crystal; symmetry; system; method; remark; result
H-type lanthanum pyrosilicate; P-1; V(O), Wyck. 2i, x/a = 0.06, y/b = 0.98, z/c = 0.15; HSE06; further charges may be stable; "zero phonon line (electron capture at charge +1) 3.47 eV; relaxation energy (electron capture at charge +1) 1.42 eV; mean phonon energy (electron capture at charge +1) 70 meV; lower bound on the Huang Rhys factor (electron capture at charge +1) 20.4; classical barrier to nonradiative capture (electron capture at charge +1) 0.74 eV; emission peak if radiative (electron capture at charge +1) 2.05 eV"
Cs₂CdSn₃Se₈; P2₁2₁2₁; N(Se), position 4a, x/a = 0.02, y/b = 0.11, z/c = 0.74; r2SCAN+rVV10 with HSE06 band edges; further charges may be stable; "zero phonon line (electron capture at charge 0) 1.00 eV; relaxation energy (electron capture at charge 0) 0.50 eV; mean phonon energy (electron capture at charge 0) 25 meV; lower bound on the Huang Rhys factor (electron capture at charge 0) 19.8; classical barrier to nonradiative capture (electron capture at charge 0) 0.12 eV; emission peak if radiative (electron capture at charge 0) 0.50 eV"